crystal & symmetry & method & result \\
\hline
SnPb6SeTe6 & No. 160 & PBE & cell volume V (hexagonal axes, 42 atoms) 1438 Å³; volume per atom 34.23 Å³ \\
TaNbMo8 & No. 2 & PBEsol & cell volume 157.2 Å³; number of formula units Z 1; volume per atom 15.72 Å³ \\
BaBiF6 & No. 5 & r2SCAN & unit cell volume (Z = 4) 501.4 Å³ \\
L12 Zr3In & - & PBE & volume of the conventional unit cell 89.40 Å³; number of atoms in the cell 4; volume per atom 22.35 Å³ \\
LiSnP & P63mc & PBEsol & cell volume V (Z = 2) 118.5 Å³ \\
ordered In0.5Sc0.5N & No. 122 & LDA & unit cell volume (16 atoms) 232.4 Å³ \\
TaMoWAl & I4/mmm & HSE06 & conventional cell volume (Z = 4) 258.2 Å³ \\
LiHfRhSn & F-43m & PBEsol & cell volume 258.3 Å³; number of formula units Z 4 \\
Ca2Sn3O8 & No. 166 & r2SCAN & volume of the unit cell (hexagonal axes, 39 atoms) 542.9 Å³ \\
HfPdPtAl & No. 216 & HSE06 & cell volume 262.3 Å³; number of atoms in the cell 16; volume per atom 16.39 Å³ \\
Fe2GeO4 & Fd-3m & r²SCAN+U & unit-cell volume (56 atoms) 600.3 Å³ \\
RbKMgCl4 & I4mm & PET-OMat-S (machine-learned potential) & unit cell volume 407.9 Å³; number of atoms in the cell 14 \\
Rb3SbCl6 & No. 14 & r²SCAN+rVV10 & unit cell volume (Z = 2) 663.4 Å³ \\
Sr3WCr2MnCu2 & No. 63 & r2SCAN & volume of the conventional unit cell 1857 Å³; number of atoms in the cell 72 \\
VMoO5 & No. 85 & HSEsol & cell volume V 188.9 Å³; number of atoms in the cell 14 \\
MoGeSi & No. 107 & PBE & volume of the unit cell (6 atoms) 87.00 Å³; volume per atom 14.50 Å³ \\
TiIn & No. 166 & MACE-MPA-0 (machine-learned potential) & unit cell volume (hexagonal axes) 119.3 Å³; number of atoms in the cell 6; volume per atom 19.89 Å³ \\
Th4N4I3Br & No. 107 & vdW-DF-cx & unit cell volume 591.0 Å³; number of formula units Z 2; volume per atom 24.63 Å³ \\
HfZrSiGeO8 & No. 119 & PET-OMat-S (machine-learned potential) & unit cell volume 276.6 Å³; number of formula units Z 2; volume per atom 11.52 Å³ \\
K2CuFeCl6 & No. 123 & PBE & conventional cell volume (10 atoms) 241.4 Å³ \\
Mo2IrB2 & No. 58 & r2SCAN & volume of the conventional unit cell (Z = 4) 223.8 Å³ \\
Zn2SSe & P63mc & PBE+D3(BJ) & volume of the conventional unit cell (8 atoms) 167.6 Å³ \\
BaPt2Ag & R-3m & r2SCAN & unit cell volume (hexagonal axes, Z = 3) 306.1 Å³ \\
graphite (C) & No. 194 & rev-vdW-DF2 & unit cell volume (4 atoms) 34.82 Å³ \\